CrSeI (Cmcm, orthorhombic); r²SCAN+rVV10 shifted to the HSE06 gap; refractive index along the a axis at 589 nm 3.45; refractive index nb at 589 nm 3.09; refractive index along the c axis at 589 nm 2.59
Zn5Fe6 (C2/m, monoclinic), u: 6.6, double counting: fixed, bands: pbesol, kelvin: 600; PBEsol+DMFT at 600 K with U = 6.6 eV and a fixed double counting, paramagnetic; energy gap from paramagnetic DMFT 0.0 eV; DMFT long-time local moment along one axis in the paramagnetic state, maximum over sites 2.06 μ_B; largest DMFT instantaneous on-site magnetic moment (z component) 2.44 μ_B
CrCa16Si7O32 (P1, triclinic); r2SCAN (remark: the magnetic order is undecided); maximum magnetic moment on an individual atom 1.42 μ_B; magnetization 0.03 T; energy gain of the FM state over the most stable alternative spin configuration 0.0 meV per magnetic atom
TaBaF7 (P2_1/c, monoclinic); r2SCAN; Bader partial charge averaged over Ba sites 1.76 e; Bader partial charge averaged over Ta sites 3.29 e; Bader partial charge averaged over F sites -0.72 e
FeNb2C (R-3m, rhombohedral), double counting: fixed, bands: pbesol, kelvin: 600; PBEsol+DMFT at 600 K with a fixed double counting, paramagnetic; energy gap from paramagnetic DMFT 0.0 eV; DMFT long-time local moment along one axis in the paramagnetic state, maximum over sites 2.00 μ_B; largest DMFT instantaneous on-site magnetic moment (z component) 2.45 μ_B
NaO2I (C2/c, monoclinic); r2SCAN; atomic volume 16 Å³ per atom
GaAg2GeSe4 (I-4, tetragonal); r²SCAN+rVV10; density of states at the Fermi energy 0.51 per eV per atom
Al4Ga2Ba3 (C2/m, monoclinic); r2SCAN; unscreened intraband plasma energy 2.80 eV; lowest of the three principal unscreened plasma energies 1.95 eV; lowest-energy plasmon 10.53 eV; solar absorptance αs (opaque) 51 %; light transmittance τv of a 10 nm layer 28 %; energy width ΔE of the hyperbolic window 0.00 eV